DFT results

Pd₄Co₂Fe₂As₃P in Fmm2, No. 42 | DFT-PBEsol | volume of the unit cell (48 atoms): 633.1 Å³